Computed values

- SnPd₆Ba₂Sb in No. 12: r2SCAN reflectance (450 nm) 54 %, reflectance (550 nm) 49 %, reflectance (633 nm) 51 %, reflectance (650 nm) 51 %